Simulation summary

Formula; Space group; Functional; Result
Al₂BiInSb₂; P4̄m2, #115; r2SCAN+rVV10; "modulus of rigidity 27 GPa; tensile modulus 68 GPa"
HfMgNi₄; F4̄3m, #216; DFT-r2SCAN; "modulus of rigidity 79.2 GPa; tensile modulus 206 GPa; transverse contraction ratio 0.30; theoretical density 9.34 g/cm³; bulk modulus of elasticity 172 GPa; universal anisotropy factor AU 0.28"